DFT results

Within DFT (PBEsol), Ni6ZrGe6 (P6/mmm) is found to have a compression modulus of 170 GPa.
Within DFT (PBEsol), Cu2Ni7 (P-31m) (remark: without LO-TO splitting) is found to have a maximum zone-center phonon frequency (no LO-TO splitting) of 279 cm^-1.